Simulation summary

At the r²SCAN level, monoclinic SrAlSbO₅ (C2/c) shows a heat of formation of -2.64 eV/atom.
At the r²SCAN level, K2Ta4O11 (R-3c) shows a VB1–VB2 splitting of 0.00 eV.
According to r²SCAN, cubic Fe₂₁Al₂B₆ (Fm3̄m) has an aluminum electric field gradient (V_zz) of 0.00 ×10²¹ V/m², a boron electric field gradient (V_zz) of 0.48 ×10²¹ V/m², a η_Q(B) of 0.00, a B quadrupolar coupling constant C_Q (absolute value) of 0.469 MHz and a highest zero-field quadrupole resonance frequency of the B nuclei of 0.234 MHz.
According to r2SCAN+rVV10, tetragonal ZnAl₂GeSb₄ (I4̄) (temperature: 300) has a c-axis κ_lat at room temperature from first-principles Boltzmann transport (r²SCAN) of 25.16 W/m·K.
At the r2SCAN+SOC level, n-type carriers in monoclinic niobium(IV) oxide (NbO₂) (P2₁/c) (remark: The undoped crystal's own electrons and holes change the coefficient by 10 μV/K or more up to 10¹⁸ per cm³ at 300 K, up to 10²⁰ at 600 K and up to 10²⁰ at 900 K, and the second set's often at heavier doping and lower temperature too. Those values hang on the gap, and on giving electrons and holes the same relaxation time. r2SCAN usually makes a gap too narrow. HSE06 gives these bands a gap of 0.99 eV) shows a thermoelectric power at room temperature and a carrier density of 1e+18 cm⁻³ of -634 μV/K, a thermoelectric power at room temperature and a carrier density of 1e+19 cm⁻³ of -489 μV/K, a thermoelectric power at room temperature and a carrier density of 1e+20 cm⁻³ of -292 μV/K and a thermoelectric power at room temperature and a carrier density of 1e+21 cm⁻³ of -99 μV/K.
According to HSE, rhombohedral PtIn₂GeO₆ (R3) (+2.4% uniaxial strain along [0001]) has a volume of 11.9 Å^3/atom.
According to r²SCAN, rhombohedral FeIr₂Cu (R3̄m) has a ρ_calc of 15.79 g/cm^3, an energy above the lowest-energy combination of other phases of 76 meV/atom, an energy of cohesion of 5.73 eV/atom and an electronic density of states at the Fermi level N(E_F) of 0.83 per eV per atom.
At the TPSSh level, In6PAs4Sb (P3m1) shows a calculated direct gap E_g,dir of 0.306 eV.
At the r²SCAN level, Y8CO4N3 (R-3m) shows a product of resistivity and electron mean free path along the least favourable axis of 15.8 ×10⁻¹⁶ Ω m².
At the r2SCAN shifted to the HSE06 gap level, chantalite (CaAl₂SiO₄(OH)₄) shows a refractive index for 589 nm light polarised normal to the c axis of 1.65 and a c-axis refractive index at 589 nm of 1.62.
At the r2SCAN shifted to the HSE06 gap level, tetragonal Na₂SrNpF₈ (I4̄m2) shows an E_onset (direct absorption, α = 1/μm) of 6.98 eV, a calculated energy difference ΔE (absorption onset minus band gap) of 2.86 eV, an E_onset (direct absorption, α = 10/μm) of 7.16 eV, an α_dir(589 nm) of 0.00 per μm and an ideal solar conversion efficiency of a 0.5 micron thick PV cell without phonon-assisted absorption of 0.0 %.
According to r2SCAN+rVV10, monoclinic RbK₂Na₃Br₆ (C2/m) has an average electron effective mass of 0.36 m_0.
At the r²SCAN level, orthorhombic NpNiSn (Pnma) shows a partial DOS of Np 6d states at E_F per eV and Np atom of 0.52, a partial DOS of Np 5f states at E_F per eV and Np atom of 0.42, a partial DOS of Ni 3d states at E_F per eV and Ni atom of 0.56, a partial DOS of Sn 5s states at E_F per eV and Sn atom of 0.023 and a partial DOS of Sn 5p states at E_F per eV and Sn atom of 0.42.
At the GGA-PBEsol level, monoclinic CsRbAg₂BrCl₃ (Cm) shows a heat of formation of -1.22 eV/atom.
According to BEEF-vdW, a neutral interstitial boron atom in tetragonal ScTi₂Pt₉ (P4/mmm) (24-atom cell, from the pure elements) has a ΔE_f of 0.89 eV.
At the r²SCAN level, amorphous FeCoBP (atomic ratio Fe:Co:B:P = 57:10:20:13) (remark: a learned potential made the glass) shows a constant-volume specific heat (harmonic approximation, 500 K) of 0.528 kJ/(kg K) and a constant-volume specific heat (harmonic approximation, 600 K) of 0.539 kJ/(kg K).